DFT (r2SCAN) gives Ca2PN3 (Cmce, no. 64) a peak center of the strongest Raman line of 449 cm⁻¹, an area % of the strongest Raman peak of 12, a Raman scattering efficiency S of the strongest mode of 44 ×10⁻⁹ per cm per sr, a Raman efficiency summed over all modes of 360 ×10⁻⁹ per cm per sr and an average electronic permittivity ε_el of 4.77.
MN15-L gives ZnAsS3 (C2/m, no. 12) (biaxial ε_∥ = +0.5%, (001) plane) a calculated smallest direct gap of 2.676 eV.